AcCe2LaN4 in No. 10 by r²SCAN -> plasma frequency 2.20 eV, rms Fermi velocity 2.36 ×10⁵ m/s, resistivity times mean free path 28.8 ×10⁻¹⁶ Ω m², lowest plasma frequency 1.69 eV, highest plasma frequency 2.43 eV, resistivity times mean free path along best axis 23.5 ×10⁻¹⁶ Ω m²
CuLi3O3 in No. 136, at T = 300 K by r²SCAN -> cubic forces at classical thermal displacements percent of harmonic 19, four phonon percent of heat carrying phonons scattering 12, tunnelling percent of conductivity 12
Ga4Fe10V5Si in No. 87 by r²SCAN -> net moment 0.00 μB per atom
Pd4Hf3P4 in No. 6 by r²SCAN+DMFT at 600 K with a fixed double counting, paramagnetic -> paramagnet's gap by DMFT 0.0 eV, mass enhancement by DMFT 1.00, electronic heat capacity coefficient γ by DMFT, per formula unit 2.2 mJ/(mol K²), largest instantaneous local moment along one axis by DMFT 0.77 μB, paramagnet's largest lasting local moment along one axis by DMFT 0.00 μB
BaAl2TiO6 in R-3 by HSE06+BSE -> binding energy of the lowest direct exciton 1.470 eV, energy of the lowest bright exciton 3.747 eV, onset of strong absorption (10 per μm) 3.752 eV, reflectance at 589 nm 10.62 %, refractive index at 589 nm 1.967
Ba2SrYSe4 in P2/m by r²SCAN+rVV10 (remark: metallic, and in good metals electrons carry most of the heat) -> bulk over shear modulus 1.68, longitudinal sound speed 4.24 km/s, transverse sound speed 2.44 km/s, mean sound speed 2.71 km/s, Debye temperature 258 K, minimum lattice thermal conductivity 0.52 W/(m K)
delafossite AlCuO2 in No. 166, P substitutional on Cu (P_Cu), 1 out of 13 by sX-LDA (remark: doubtful) -> theoretical widest gap near the Fermi level 1.610 eV
TaNbN2 in Pc by r²SCAN -> volume 10.8 Å³ per atom
Ca2Sb2O6(O2) in P-1 by r²SCAN -> energy above hull 119 meV/atom, cohesive energy 4.71 eV/atom, density 4.40 g/cm³, formation energy with spin-orbit coupling -2.040 eV/atom
GaZr2N in No. 160 by vdW-DF3-opt2 -> theoretical band gap 0.00 eV
Pb2BeMgAs4 in No. 82 by HSE12s -> volume 25.9 Å³ per atom
TcSO6F in P21/c by r²SCAN+rVV10 shifted to the HSE06 gap -> refractive index at long wavelengths 1.93, electronic permittivity 3.73, refractive index at 589 nm 1.99, birefringence at long wavelengths 0.287, birefringence at 589 nm 0.328, Abbe number 20
AuKF4 in No. 123 by SevenNet-0 (machine-learned potential) -> energy of formation -1.54 eV per atom
ZnMg2O3 in No. 9, (001)-plane biaxial strain: -1.2% by PBEsol -> static permittivity 6.8
Pt5PdMg4 in No. 47 by r²SCAN -> elastic constant (C11) 251 GPa, elastic constant (C12) 124 GPa, elastic constant (C13) 81.5 GPa, elastic constant (C22) 184 GPa, elastic constant (C23) 135 GPa, elastic constant (C33) 260 GPa
PtCu in I41/amd, (001) surface, 20.9 Å film by r²SCAN+SOC -> work function 5.33 eV
BiGeTe3 in No. 148 by r²SCAN+rVV10 -> energy of formation -0.19 eV per atom
Zn6Au2Mn in No. 12 by r²SCAN -> states at the Fermi level per eV per atom of its element (Mn 3d) 0.52, states at the Fermi level per eV per atom of its element (Au 5d) 0.072, states at the Fermi level per eV per atom of its element (Zn 3d) 0.007
R-3m KTbS2(0001) on P-3m1 MgI2(0001) by r²SCAN+rVV10 with HSE06 band edges (remark: 4f levels left out) -> valence offset (film less substrate) 3.55 eV, conduction offset (film less substrate) 2.55 eV
HfPd5Mg6Br36 in No. 150, Li substitutional on Mg (Li_Mg) by r²SCAN+rVV10, against HSE06's band edges -> defect's acceptor level, above the valence-band top 0.90 eV, defect's deepest level, from the nearer band edge 0.90 eV
Ti13Sn8N7 in R3m, (0001) surface by r²SCAN (remark: on the first side of (0001), next to Sn) -> barrier to splitting adsorbed H2O in r2SCAN 1.40 eV, barrier to splitting gaseous H2O in r2SCAN 1.30 eV, energy of H2O's fragments side by side in r2SCAN 0.75 eV, transition-state energy for splitting H2O in r2SCAN 1.30 eV
(20-21)-oriented β-Ta2N surface by r²SCAN+rVV10 -> work function 3.76 eV
Pd(111) on Al2O3(01−12) (corundum structure) by r²SCAN+rVV10 (remark: this method failed a lab check: a work of adhesion's change between two substrates) -> work of separation 1.38 J/m², work of adhesion (at most twice the metal's surface energy) 1.38 J/m², contact angle 106 degrees [expt.: Pd on Al2O3 (α): work of adhesion = 1 J/m² ((0001) face, liquid metal, in He, sessile drop contact angle)]
GaFe2Zr2 in No. 127 by r²SCAN -> field gradient Vzz (Ga) 6.23 ×10²¹ V/m², field gradient's asymmetry (Ga) 0.00, quadrupole coupling size (Ga) 25.7 MHz, highest NQR line (Ga) 12.9 MHz
AlSiCN in No. 156 by r²SCAN -> density 3.24 g/cm³, energy above competing phases 38 meV/atom, cohesive energy 6.09 eV/atom
(11-20)-oriented ordered Cd0.75Zn0.25Te surface in No. 156 by r²SCAN+rVV10 -> surface energy 0.32 J/m²
Ru3SeS5 in P212121 by r²SCAN -> net moment 0.00 μB per atom
Ba6SeS5 in No. 12 by r²SCAN and r²SCAN+rVV10 -> static permittivity 12.6
In2Ba4O7 in No. 63 by HSE06 -> theoretical least direct gap 2.96 eV, theoretical band gap with spin-orbit coupling 2.90 eV
ZrSc5Y2 in No. 55 by r²SCAN -> plasma frequency 1.87 eV, rms Fermi velocity 1.74 ×10⁵ m/s, resistivity times mean free path 26.5 ×10⁻¹⁶ Ω m², lowest plasma frequency 1.54 eV, highest plasma frequency 2.25 eV, resistivity times mean free path along best axis 18.5 ×10⁻¹⁶ Ω m²
amorphous 75Al2O3-25Sc2O3 (mol%) by r²SCAN+rVV10 (remark: a learned potential made the glass) -> electronic dielectric constant 3.19, static dielectric constant 11.9
Y3C2Sb in No. 194 by r²SCAN -> field gradient Vzz (C) -0.15 ×10²¹ V/m², field gradient's asymmetry (C) 0.00, field gradient Vzz (Sb) -45.0 ×10²¹ V/m², field gradient's asymmetry (Sb) 0.00, quadrupole coupling size (Sb) 591 MHz, highest NQR line (Sb) 177 MHz